First-principles data

Crystal & Symmetry & Theory & Result \\
\hline
La$_2$NiPdC & #123 & r2SCAN & mean atoms-in-molecules (AIM) charge on La 1.50 e; mean atoms-in-molecules (AIM) charge on Ni -0.21 e; mean atoms-in-molecules (AIM) charge on Pd -1.33 e; mean atoms-in-molecules (AIM) charge on C -1.47 e \\
SrPt$_2$Al & #62 & r2SCAN & mean atoms-in-molecules (AIM) charge on Sr 1.43 e; mean atoms-in-molecules (AIM) charge on Pt -1.72 e; mean atoms-in-molecules (AIM) charge on Al 2.00 e \\
Sr$_7$La & #225 & r2SCAN & mean atoms-in-molecules (AIM) charge on Sr 0.34 e; mean atoms-in-molecules (AIM) charge on La -2.39 e \\
C12H16N4O6S & P21 & r²SCAN+rVV10 & mean atoms-in-molecules (AIM) charge on C 0.68 e; mean atoms-in-molecules (AIM) charge on H 0.25 e; mean atoms-in-molecules (AIM) charge on O -1.20 e; mean atoms-in-molecules (AIM) charge on N -1.29 e; mean atoms-in-molecules (AIM) charge on S 0.21 e \\